DFT results

Crystal  Space group  Functional  Result
HfO8Si2Sn  P2  DFT (r2SCAN)  cell volume (Z = 1) 130.8 Å³
AlAs3Ga3N  Pm  DFT (PBEsol)  cell volume 154.3 Å³; number of formula units Z 1
Rb2BiF5  Cmcm  DFT (r2SCAN)  cell volume (32 atoms) 616.3 Å³
Pd6Ag3Ge  C2/m  DFT (r2SCAN)  cell volume (Z = 2) 313.4 Å³; volume per atom 15.67 Å³
ordered Cd0.8Zn0.2Se0.2Te0.8  I-4m2  DFT (PBEsol)  cell volume 633.5 Å³; number of atoms in the cell 20; volume per atom 31.67 Å³
Ac2NaS6Ta  R-3  r2SCAN+rVV10  cell volume (hexagonal axes) 712.8 Å³; number of formula units Z 3
Mo3Nb2Ta  P2/m  DFT (PBEsol)  cell volume 97.81 Å³; number of atoms in the cell 6; volume per atom 16.30 Å³
AlCa2Rh2Zn  Ibam  DFT (r2SCAN)  cell volume (Z = 4) 480.5 Å³; volume per atom 20.02 Å³
CsTaO3  Pm-3m  DFT (LDA)  cell volume 67.03 Å³; number of atoms in the cell 5
BiCu3O4  P1  r2SCAN+rVV10  cell volume (64 atoms) 854.4 Å³
chalcopyrite MgN2Si  -  SevenNet-l3i5 (machine-learned potential)  cell volume (Z = 4) 172.9 Å³; volume per atom 10.80 Å³
Ir3Pt  Pmmn  DFT (PBE)  cell volume (Z = 2) 117.7 Å³
ScTi5Zn7  R3m  MACE-MPA-0 (machine-learned potential)  cell volume (hexagonal axes, Z = 3) 620.0 Å³
BaRa2Al3Si3H3  R3  DFT (r2SCAN)  cell volume (hexagonal axes) 795.5 Å³; number of formula units Z 3
Al2AsGaSb2  Cm  DFT (r2SCAN)  cell volume (12 atoms) 324.0 Å³
GeI2Lu2  R-3m  r2SCAN+rVV10  cell volume (hexagonal axes) 459.3 Å³; number of atoms in the cell 15
As5BaCu2KMn4  I4mm  DFT (r2SCAN)  cell volume (26 atoms) 560.3 Å³; volume per atom 21.55 Å³
B2 GaRh  Pm-3m  DFT (r2SCAN)  cell volume (2 atoms) 27.08 Å³; volume per atom 13.54 Å³
Br2O2W  P4/mmm  DFT (PBEsol)  cell volume (5 atoms) 124.9 Å³
BaSrCu2S3  P212121  hybrid DFT (HSE06)  cell volume 638.4 Å³; number of formula units Z 4
Mg2PtAl  P63/mmc  DFT (r2SCAN)  cell volume 141.6 Å³; number of formula units Z 2; volume per atom 17.70 Å³
Mg2Pb3S3Se2  Imm2  PET-OMat-S (machine-learned potential)  cell volume (Z = 2) 496.1 Å³; volume per atom 24.80 Å³
NbS8W3  R-3m  r2SCAN+D3(BJ)  cell volume (hexagonal axes) 662.4 Å³; number of formula units Z 3
NbPd2Zr7  Amm2  DFT (PBEsol)  cell volume (Z = 2) 396.3 Å³
B3CSc4Ta2  P1  DFT (r2SCAN)  cell volume 158.8 Å³; number of atoms in the cell 10; volume per atom 15.88 Å³
AlS4W  Cmmm  DFT (r2SCAN)  cell volume 228.2 Å³; number of formula units Z 2
CaLaNiO4  I4mm  r2SCAN+U  cell volume 173.3 Å³; number of atoms in the cell 14
Al2PdRu  Pmma  DFT (r2SCAN)  cell volume (8 atoms) 109.0 Å³
cubic AlSb  -  DFT (PBE)  cell volume (8 atoms) 241.1 Å³
CuIr2Sc3  Cmmm  DFT (r2SCAN)  cell volume 200.4 Å³; number of formula units Z 2
B3GaSb4  P3m1  DFT (PBEsol)  cell volume (8 atoms) 160.4 Å³; volume per atom 20.05 Å³
In2PSn  P63/mmc  hybrid DFT (HSE06)  cell volume (8 atoms) 195.9 Å³; volume per atom 24.49 Å³